First-principles data

We ran PBE+D3(BJ) on AuBiSSe (R3m) and found that its unit cell volume (hexagonal axes, 12 atoms) is 323.6 Å³. When rhombohedral Al4C3 is calculated with DFT (PBEsol), the unit cell volume (hexagonal axes, Z = 3) is 241.0 Å³. We ran DFT (r2SCAN) on Sr3Al5P (Imm2) and found that its unit cell volume is 907.9 Å³ and its number of formula units Z is 4. We ran GFN1-xTB (tight binding) on WS2 (P6_3/mmc) and found that its unit cell volume (6 atoms) is 102.5 Å³.